{"compound": "Fe2PtAl3", "space_group": "P4/mmm", "system": "-1% uniaxial strain along [100]", "method": "r²SCAN", "remark": "doubtful: the k-mesh, or the interpolation on it, may be too coarse", "average lateral strain [%]": 0.552}